Computed values

We ran r2SCAN meta-GGA on orthorhombic Ca<sub>2</sub>Cu<sub>5</sub>N<sub>3</sub> (Pmmm) and found that its volume of the conventional unit cell is 138.4 Å³ and its number of atoms in the cell is 10.
When trigonal phosphorus triiodide (P-31m) is calculated with r2SCAN+rVV10, the volume of the conventional unit cell is 282.2 Å³ and the number of formula units Z is 2.